Calculated properties

r2SCAN+SOC predicts that Sr4Bi2S (space group I4/mmm) has a volume of the unit cell of 531.9 Å³, a number of formula units Z of 2 and a volume per atom of 37.99 Å³.
GGA-PBEsol gives Tl5Cl3Br2 (space group No. 12) a volume of the unit cell (20 atoms) of 660.6 Å³.
r²SCAN predicts that Th4N5 (thorium nitride) (space group No. 166) has a unit-cell volume (hexagonal axes, Z = 3) of 463.3 Å³.
MACE-MPA-0 (machine-learned potential) predicts that Pb2SnTiO6 (space group Pmm2) has a unit cell volume of 137.3 Å³ and a number of atoms in the cell of 10.
PET-OMat-S (machine-learned potential) predicts that Ga4Al5InP4Sb6 (space group No. 8) has a unit cell volume of 1066 Å³ and a number of atoms in the cell of 40.
PET-MAD-S 1.6 (machine-learned potential) predicts that Pb4CdS3Se2 (space group No. 160) has a cell volume (hexagonal axes) of 792.4 Å³, a number of atoms in the cell of 30 and a volume per atom of 26.41 Å³.
PET-MAD-S 1.6 (machine-learned potential) predicts that PbSi3Ge4 (space group R3m) has a conventional cell volume (hexagonal axes, 24 atoms) of 570.2 Å³ and a volume per atom of 23.76 Å³.
r²SCAN gives intermetallic Mg4Zr4Pd7Pt (space group No. 8) a unit cell volume of 571.7 Å³ and a number of atoms in the cell of 32.
r²SCAN predicts that Cu2ZrTe3 (space group C2/m) has a cell volume V of 611.0 Å³ and a number of formula units Z of 4.
r²SCAN gives intermetallic CrPt4Ni3 (space group No. 139) (remark: doubtful) a cell volume (Z = 2) of 214.4 Å³ and a volume per atom of 13.40 Å³.
HSE gives NaSr7Ag8(AsO4)8 (space group No. 8) a volume of the conventional unit cell (Z = 2) of 1688 Å³ and a volume per atom of 15.07 Å³.
r2SCAN+D3(BJ)+SOC gives Nb2HgCl6 (niobium mercury chloride) (space group No. 12) a unit cell volume (Z = 2) of 426.1 Å³.